First-principles data

1. ordered Mo0.5W0.5Al3 (space group P4/mmm): r²SCAN density of states within about 0.2 eV of the Fermi level 0.676 states/eV per atom